DFT results

| formula | space group | theory | remark | magnetic moment per formula unit [μB] |
|---|---|---|---|---|
| CuLiTe₂Zn | R3m, No. 160 | r2SCAN meta-GGA | - | 0.00 |
| CrF₆LiRb₂ | Fm3̄m, No. 225 | PBE+U | - | 3.0 |
| B₂Ir₃Tm | P6/mmm, No. 191 | r2SCAN meta-GGA | 4f moments left out | 0.00 |
| AsCd₂I | Pmma, No. 51 | HSE06+D3 | - | 0.00 |
| Al₂LiSc | Fm3̄m, No. 225 | DFT (PBE) | - | 0.00 |
| Cl₆Cr₂Mg | C2/m, No. 12 | DFT-LDA | another spin order may be lower | 8.00 |
| Ca₁₆O₄₈VZr₁₅ | P1̄, No. 2 | r²SCAN0 | the magnetic order is undecided | 1.00 |
| Ni6CrO8 | Fm-3m | r²SCAN+U | the magnetic order is undecided | 2.00 |
| Ti6NbV7S26 | P-3 | r2SCAN meta-GGA | the magnetic order is undecided | 11.25 |
| Ba₈LuO₃₂Sr₂₃ | P4/mmm, No. 123 | r2SCAN meta-GGA | - | 0.00 |
| Ba₂CoCuN₂ | Pmmm, No. 47 | DFT (PBEsol) | - | 0.00 |
| Cr4TiCN4 | P3m1 | WC | - | 0.00 |
| MoPt₂S₁₆W₃Zn₂ | Cmm2, No. 35 | r²SCAN+rVV10 | - | 0.00 |
| Mo₃N₄Ti | Fmm2, No. 42 | r2SCAN meta-GGA | - | 0.00 |
| Cl₂F₂Th | P2/c, No. 13 | r²SCAN+rVV10 | - | 0.00 |
| AgErO₈W₂ | C2/m, No. 12 | HSE06 hybrid DFT | 4f moments left out | 0.00 |